When the 151Eu Mössbauer spectrum of SrEuAg2S2F2 (P4mm, #99) is calculated with r2SCAN, the Eu isomer shift relative to EuF3 is -12.7 mm/s, the signed quadrupole coupling constant (QCC) of Eu is 6.97 mm/s, the europium electric field gradient (V_zz) is 5.55 ×10²¹ V/m² and the EFG asymmetry parameter η at the Eu site is 0.00.